Simulation summary

1. C₄H₁₂Cl₂FeO₄ (P2₁/c): r²SCAN+rVV10 density-of-states mass of conduction electrons 22 mₑ, effective density of states at the conduction band edge at 300 K 2.5e+21 cm^-3, energy distance to the next-lowest conduction band with the same spin orientation 0.25 eV, valence-band density-of-states effective mass 27 mₑ, valence band effective density of states Nv at 300 K 3.6e+21 cm^-3, separation of the two highest valence bands in the VBM spin channel 1.73 eV
2. Br₆CeNaRb (P-31c): r²SCAN+rVV10 density-of-states mass of conduction electrons 36 mₑ, effective density of states at the conduction band edge at 300 K 5.5e+21 cm^-3, energy separation between the two lowest conduction bands 0.00 eV, effective mass (holes) 13 mₑ, valence-band density-of-states effective mass 21 mₑ, valence band effective density of states Nv at 300 K 2.4e+21 cm^-3